First-principles data

crystal, symmetry, theory, result
ZrVS2Se2, No. 164, PBE+D3(BJ), unit cell volume 120.0 Å³; number of formula units Z 1
TiPtGeSi, No. 31, r²SCAN, unit cell volume 126.2 Å³; number of formula units Z 2
hcp Mg, P63/mmc, RPBE, unit cell volume 47.16 Å³; number of atoms in the cell 2
TiNbCu2Si4, No. 99, optPBE-vdW, unit cell volume (Z = 1) 114.0 Å³; volume per atom 14.24 Å³
ordered Mg0.5Cd0.5S, No. 115, PET-OMAD-S (machine-learned potential), unit cell volume (4 atoms) 94.36 Å³; volume per atom 23.59 Å³
TiZrSb, No. 107, r²SCAN, unit cell volume (6 atoms) 122.5 Å³
chalcopyrite copper gallium telluride, -, GGA-PBEsol, unit cell volume 429.0 Å³; number of atoms in the cell 16
Sc3Au3Sb4, No. 220, HSEsol, unit cell volume 862.8 Å³; number of atoms in the cell 40; volume per atom 21.57 Å³
Ga3AlO3, No. 12, r²SCAN, unit cell volume (140 atoms) 1740 Å³
Sr2CuO2Se, No. 123, r²SCAN, unit cell volume (Z = 1) 106.4 Å³
BaCd3O4, No. 221, MACE-MPA-0 (machine-learned potential), unit cell volume 126.8 Å³; number of formula units Z 1
ReAg3P2, No. 187, GGA-PBEsol, unit cell volume 98.82 Å³; number of formula units Z 1
Pd3Pt3Si2, No. 47, BLYP, unit cell volume 125.5 Å³; number of atoms in the cell 8
Nb3V, No. 225, GGA-PBE, unit cell volume 272.1 Å³; number of atoms in the cell 16
Y6AuBr10, No. 2, r²SCAN+rVV10, unit cell volume 518.2 Å³; number of formula units Z 1
CaNi2AgZn2, No. 164, AM05, unit cell volume (6 atoms) 97.39 Å³; volume per atom 16.23 Å³
Hf3ZrCN3, Pmmm, HSEsol, unit cell volume (8 atoms) 93.19 Å³
Cs2Mg2Si2O7, P-31m, B1WC, unit cell volume (Z = 1) 164.2 Å³
Ge2Se5, No. 5, r²SCAN+rVV10, unit cell volume 3795 Å³; number of atoms in the cell 140
TlFeO(CO3), No. 29, r²SCAN+U, unit cell volume (Z = 4) 403.5 Å³
NbSn2, No. 70, SevenNet-0 (machine-learned potential), unit cell volume (Z = 16) 1095 Å³
tantalum monocarbide (TaC), No. 194, GGA-PBEsol, unit cell volume (4 atoms) 46.02 Å³; volume per atom 11.51 Å³
Ca3MnAsF5, No. 166, r²SCAN+U, unit cell volume (hexagonal axes) 959.4 Å³; number of atoms in the cell 60; volume per atom 15.99 Å³
Re3SnC, Pm-3m, r²SCAN, unit cell volume (Z = 1) 70.88 Å³
Cs4YAc3O8, No. 166, r²SCAN, unit cell volume (hexagonal axes) 1044 Å³; number of atoms in the cell 48
Ba2TeBr2, No. 166, PBEsol+D3(BJ), unit cell volume (hexagonal axes) 582.3 Å³; number of formula units Z 3
Ge2AsP3, No. 62, r²SCANh, unit cell volume 559.7 Å³; number of formula units Z 4
BeZnTeSe, No. 26, GGA-PBEsol, unit cell volume 177.1 Å³; number of atoms in the cell 8
CdP2H6Br2, No. 12, r²SCAN+rVV10, unit cell volume (Z = 2) 370.9 Å³
K2VI3F, No. 71, PET-OMat-S (machine-learned potential), unit cell volume 470.1 Å³; number of atoms in the cell 14
SrGa7P, No. 107, GGA-PBEsol, unit cell volume (Z = 2) 349.6 Å³
Sr2CuAsTe, No. 194, r²SCAN, unit cell volume 278.0 Å³; number of atoms in the cell 10